Calculated properties

r2SCAN meta-GGA gives Bi3Cu2Sb3O14 (R-3m) a chroma C* of 3, a lightness L* of 49.7, a redness a* of 0.00, a yellowness b* of -3, a least plasma energy over polarisations of 0.34 eV and a ratio of the second-greatest to the greatest of the three principal plasma energies of 0.70.
r2SCAN meta-GGA gives C1 Hf2 N3 Zr2 (R-3m, no. 166) a chroma C* of 51, a yellowness b* of 51, a least plasma energy over polarisations of 5.70 eV, a transmittance of daylight through a film 10 nm thick of 74 %, a plasmonic quality −ε1/ε2 at 532 nm of 2.14 and a reflectance at 532 nm of 70 %.